| Crystal | Space group | Case | Method | Remark | Result |
|---|---|---|---|---|---|
| Sr2Bi2O5 | P21/c | - | HSE06 | - | optical dielectric constant 4.47; RI 2.12; birefringence δ 0.249; sub-gap reflectivity R 0.128; electronic polarizability αe 19.8 Å³ per formula unit |
| monoclinic silver(I) carbonate | - | - | r2SCAN | - | elastic tensor component C46 9.0 GPa |
| LiNp4O12 | P-1 | - | r²SCAN+U | - | first-neighbor distance r(Np–O) 1.86 Å; first-neighbor distance r(Li–O) 2.10 Å |
| YbCu4Ga8 | I4/mmm | - | r2SCAN | - | occupation n_4s per Ga atom 1.1; centre of gravity of the occupied Ga 4s states with respect to the Fermi energy -6.79 eV; occupation n_4p per Ga atom 2.2; centre of gravity of the occupied Ga 4p states with respect to the Fermi energy -4.44 eV |
| Ba3Pd2Pt7 | R-3m | - | r2SCAN | - | interband part of Im ε(ω) at a photon energy of 0.5 eV 58; interband part of Im ε(ω) at a photon energy of 0.75 eV 37; interband part of Im ε(ω) at a photon energy of 1 eV 27; interband part of Im ε(ω) at a photon energy of 1.25 eV 34; interband part of Im ε(ω) at a photon energy of 1.5 eV 23; interband part of Im ε(ω) at a photon energy of 2 eV 26 |
| CsInW2O8 | P-3m1 | -3% biaxial (10-10) strain at constant perpendicular cell length | HSE06 | - | computed energy gap 6.33 eV |
| La3CuSiS7 | P63 | substitutional vanadium impurity at the Cu site, growth conditions giving the lowest defect formation energy | r²SCAN with HSE06 band edges | further charges may be stable | E_f(q = +4, EF = E_VBM) -1.82 eV; E_f(q = +3, EF = E_VBM) -2.09 eV; E_f(q = +2, EF = E_VBM) -1.92 eV; E_f(q = +1, EF = E_VBM) -0.85 eV |
| CuCd2GaTe4 (110) surface | I-42m | Cd2Te2 termination above CuGaTe2, from the bulk band edges | HSE06 | - | valence band maximum below the vacuum level 5.41 eV |